| compound | symmetry | case | expt. | theory | remark | result |
|---|---|---|---|---|---|---|
| La$_{5}$Ir$_{19}$P$_{12}$ (lanthanum iridium phosphide) | P$\bar{6}$2m | - | - | DFT-r2SCAN | - | D(E$_{F}$) 0.40 per eV per atom |
| RbAgFeF$_{6}$ (rubidium silver iron fluoride) | P$\bar{4}$2$_{1}$m | - | - | r²SCAN+U | - | shear modulus G 22 GPa; elastic modulus 57 GPa |
| PbCdTe$_{2}$ (lead cadmium telluride) | P3m1 | - | - | GLLB-SC | - | CBM effective mass 0.35 m0 |
| ZnCr$_{5}$Se$_{8}$ (zinc chromium selenide) | C2/m | - | - | DFT-r2SCAN | - | max. atomic moment 3.36 μB; spontaneous magnetization 0.66 T; unsigned degree of spin polarisation at E$_{F}$ 100 %; energy of the lowest non-ferromagnetic order relative to the ferromagnetic state 8 meV per magnetic atom |
| Ca$_{2}$MgAs$_{2}$ (calcium magnesium arsenide) | Cmc2$_{1}$ | Ca-site vacancy, 4a (0, 0.03, 0) | - | r²SCAN+rVV10 with HSE06 band edges | further charges may be stable | ε(+2/−1) − E$_{v}$ 0.10 eV; E$_{c}$ − ε(+2/−1) 1.79 eV; ε(−1/−2) − E$_{v}$ 0.16 eV; E$_{c}$ − ε(−1/−2) 1.74 eV |
| BaCa2Mg | P4mm | (110) surface, 11.6 Å film | - | DFT-r2SCAN | - | E$_{vac}$ − E$_{F}$ 2.6 eV |
| non-crystalline SiON (38.5 at.% Si, 30.8 at.% O and 30.8 at.% N) | - | - | - | r²SCAN+rVV10 | a learned potential made the glass | Cahill-Pohl lower limit to the thermal conductivity at 300 K 1.4 W/(m·K); Cahill–Pohl κ$_{min}$ in the high-temperature limit 1.9 W/(m·K); v$_{L}$ 8.38 km/s; shear wave velocity 4.89 km/s |
| C$_{16}$H$_{11}$NO$_{3}$ | P$\bar{1}$ | - | - | r²SCAN+rVV10 | - | electron effective mass m$_{n}$* (density of states) 2.7 m0; N$_{c}$ at 300 K 1.1e+20 cm⁻³; energy offset of the second conduction band from the first 0.02 eV; m$_{h}$* 16 m0; hole density-of-states effective mass 9.2 m0; N$_{v}$ at 300 K 7e+20 cm⁻³ |
| non-crystalline niobium tantalum titanium oxide (Ta/(Nb+Ta+Ti) = 0.3, Ti/(Nb+Ta+Ti) = 0.3) | - | - | - | r²SCAN with HSE06's shift | a learned potential made the glass | calculated Tauc gap 4.252 eV; optical constant n at 633 nm 2.239 |
| SrIn$_{12}$Bi$_{6}$ intermetallic | R$\bar{3}$ | - | - | r²SCAN+rVV10 | - | NN In–In separation 3.02 Å; minimum indium–bismuth bond distance d$_{min}$ 3.03 Å; minimum strontium–indium bond distance d$_{min}$ 3.47 Å |
| LuScN2 | Cmmm | - | - | MS0 | doubtful: it includes the strain energy of another functional's geometry | ΔH$_{f}$ -2.0 eV per atom |
| La4AgSiN | Cmcm | - | - | DFT-r2SCAN | - | interband ε$_{2}$ at 0.5 eV 49; interband ε$_{2}$ at 0.75 eV 33; interband ε$_{2}$ at 1 eV 26; interband ε$_{2}$ at 1.25 eV 24; interband ε$_{2}$ at 1.5 eV 22; interband ε$_{2}$ at 2 eV 14 |
| VBe$_{12}$ intermetallic | I4/mmm | - | - | DFT-r2SCAN | - | V root mean square displacement (1D RMSD) at 0 K 0.038 Å; Be root mean square displacement (1D RMSD) at 0 K 0.063 Å |
| GaAl$_{2}$P$_{3}$ (gallium aluminum phosphide) | Imm2 | (001) biaxial strain, ε = +2% | - | GFN1-xTB (tight binding) | - | strain-induced change in total energy 5.349 meV/atom; average in-plane stress (tensile positive) 1.930 GPa |
| SrNi$_{4}$Ge$_{4}$ (strontium nickel germanide) | I4/m | - | - | DFT-r2SCAN | - | bare plasma frequency ω$_{pl}$ 2.09 eV; square root of the mean-square Fermi velocity 4.05 ×10⁵ m/s; product of resistivity and mean free path 50.8 ×10⁻¹⁶ Ω m²; minimum plasma frequency 1.88 eV; maximum plasma frequency 2.45 eV; ρ$_{0λ}$ along the best axis 39.4 ×10⁻¹⁶ Ω m² |
| non-crystalline S-Te-Ge (34 at.% Te and 16 at.% Ge, balance S) | - | - | - | r²SCAN+rVV10 | a learned potential made the glass | mean Born charge of Ge 2.81 e; mean Born charge of S -1.44 e; mean Born charge of Te 0.76 e |
| Sc$_{3}$PdGa$_{3}$ intermetallic | C2/m | - | - | DFT-r2SCAN | - | volume 19 Å³ per atom |
| K$_{3}$Li$_{2}$GaF$_{9}$ (potassium lithium gallium fluoride) | P$\bar{3}$m1 | - | - | DFT-r2SCAN | - | Curie temperature 145 K; mean-field ordering temperature 364 K; Weiss constant θ 364 K; magnon energy bandwidth 972 meV |
| Ag$_{2}$Te$_{2}$S | C2/m | - | - | r²SCAN+rVV10 | - | bare intraband plasma frequency ħω_p 3.26 eV; lowest principal unscreened plasma frequency 2.65 eV; α$_{s}$ (opaque sample) 60 %; average imaginary part of the interband relative permittivity (800–2500 nm) 9.0 |
| SiP$_{2}$O$_{7}$ | P6$_{3}$/m | - | SiP2O7 (AIII, monoclinic, P21/c): density 3.046 g/cm³ (single crystal, X-ray density, X-ray diffraction) | DFT-r2SCAN | - | energy above the convex hull 6 meV/atom; cohesion energy 5.63 eV per atom; ρ 2.89 g/cm³ |
| V$_{2}$WRe$_{4}$Al intermetallic | I4/mmm | (116) slab | - | DFT-r2SCAN | - | surface energy σ 3.5 J/m² |
| CdTe (cadmium telluride) | - | As substitutional on Te next to an As substitutional on Te | - | DFT-r2SCAN | the host may rearrange around As_Te–As_Te(0); a lower state of As_Te–As_Te(-1) may be missing | metastable ε(0/−1) − E$_{v}$ 0.12 eV |
| Ba$_{3}$AgSbO$_{6}$ | R$\bar{3}$c | - | - | DFT-r2SCAN | - | maximum phonon wavenumber 610 cm-1; arithmetic mean of the phonon frequencies 252 cm-1; Debye characteristic temperature from the first moment of the phonon spectrum 483 K; largest gap in the vibrational density of states (VDOS) 34 cm-1; zero-point energy correction 46.8 meV/atom; isochoric specific heat capacity (298 K) 0.319 J/g·K |
| Cu$_{2}$HgSiS$_{3}$Se | Cm | (010) slab, 15.5 Å slab | - | HSE12s+SOC | - | surface ionization potential (IP) 6.5 eV |